## rubidium niobium vanadium oxide RbNbV<sub>2</sub>O<sub>8</sub> (Pnma)
r2SCAN meta-GGA results
Rb 4p orbital occupancy per atom: 6.0
Rb 4p-band center vs. VBM (occupied states): -8.08 eV
Nb 4d orbital occupancy per atom: 2.4
Nb 4d-band center vs. VBM (occupied states): -3.62 eV
V 3d orbital occupancy per atom: 2.9
V 3d-band center vs. VBM (occupied states): -2.81 eV

## Na<sub>2</sub>SiS<sub>3</sub> (P2<sub>1</sub>/c)
r2SCAN meta-GGA results
conduction-band effective mass: 1.30 m0